DFT results

| compound | symmetry | theory | ΔHf [eV/atom] |
|---|---|---|---|
| monoclinic CsK3Ag2Sb2 | Pm | PBEsol | -0.37 |
| tetragonal MgIrLi2 | P4/mmm | LDA | -0.06 |